DFT results

BaInSiH(10-14) surface (space group R-3m) by r²SCAN+rVV10 => specific surface energy 0.52 J/m²
Si3C2Ge (space group C2), (100) surface, 15.2 Å film by LDA (remark: doubtful: it includes the strain energy of another functional's geometry) => specific surface energy 1.26 J/m²
Sc3InO(110) surface (space group Pm-3m) by r2SCAN => specific surface energy 1.41 J/m²
Li2Ti3Ag4Cd(001) surface (space group P4/mmm) by r2SCAN => specific surface energy 0.80 J/m²
AgReO4 (space group I41/a), (001) surface, 8.5 Å film by r2SCAN => specific surface energy 0.28 J/m²
zinc blende CuBr(110) surface, d_slab = 12.1 Å by PBE+D3 (remark: doubtful: it includes the strain energy of another functional's geometry) => specific surface energy 0.30 J/m²
Al4P2AsSb(11-20) surface (space group R3m), d_slab = 6.1 Å by revTPSS (remark: doubtful: it includes the strain energy of another functional's geometry) => specific surface energy 0.74 J/m²
half-Heusler VRuSb(311) surface by r²SCAN+rVV10 (remark: may be polar) => specific surface energy 1.95 J/m²
MgNi2AgGe2 (space group Pmn21), (100) surface, 4.0 Å film by PBE => specific surface energy 0.98 J/m²
HgInAsSe(001) surface (space group P-4m2), another cut of the same face by PBE => specific surface energy 0.83 J/m²
Te(001) surface (space group Pm-3m), d_slab = 16.0 Å by r2SCAN (remark: doubtful: it includes the strain energy of another functional's geometry) => specific surface energy 0.19 J/m²
rhombohedral Sb(11-20) surface (space group R-3m), d_slab = 6.6 Å by PET-OMAD-S (machine-learned potential) => specific surface energy 0.57 J/m²